HSE12s predicts that the B_{N} defect (site 3 of 5) in C3 Mo4 N5 Ti4 (P3m1) (doped with 20% boron) has a near-Fermi-level density of states (DOS, window half-width ≈ 0.4 eV) of 0.468 states/eV per atom.
r²SCAN predicts that Mg3 N3 Ta1 (Cmcm) (-1% biaxial strain parallel to (100)) has a V/N of 13.0 A^3/atom.